DFT results

- Sr2RuSnO6 in I4/m: vdW-DF-C09 (remark: not the ground state) net moment 2.0 μB per formula unit
- Mn5S6 in P-31c, trigonal: HSE06 (remark: not the ground state) magnetic moment per formula unit 18.68 μB
- MnCoPtNi in Pmmm, orthorhombic: GGA-PBE (remark: another spin order may be lower) magnetic moment per formula unit 5.57 μB
- WMo in P4/nmm: r²SCAN total magnetic moment per formula unit 0.00 μB
- SnAs2S6 in R3, rhombohedral: r2SCAN+rVV10 total magnetic moment 0.00 μB/formula unit
- CoZn in Pmmn, orthorhombic: PBEsol+SOC (remark: another spin order may be lower) magnetic moment 1.23 μB per formula unit
- ZnGaAlO4 in P4_322, tetragonal: r²SCAN net magnetic moment 0.00 μB/formula unit
- C14 YMg2: r²SCAN net magnetic moment per formula unit 0.00 μB
- LuHfN2 in I4_1/amd, tetragonal: r²SCAN magnetic moment per formula unit 0.00 μB
- Y4CS3 in R-3m, rhombohedral: r2SCAN+rVV10 total magnetic moment 0.00 μB per formula unit
- NiGeS in Pca2_1, orthorhombic: r2SCAN+rVV10 magnetic moment per formula unit 0.00 μB
- ordered inverse spinel Zn2SnO4 in P4_122, tetragonal: HSEsol magnetic moment per formula unit 0.00 μB
- ZrSeS in P3m1, trigonal: rev-vdW-DF2 magnetic moment per formula unit 0.00 μB
- TiCrN2 in P4/mmm, tetragonal: GGA-PBEsol (remark: other calculations of this phase find no net moment) magnetic moment per formula unit 2.41 μB
- Ge3Si in P-4m2: HSE06 net moment per formula unit 0.00 μB
- Y4Ge3 in I-43d: GGA-PBEsol magnetic moment per formula unit 0.00 μB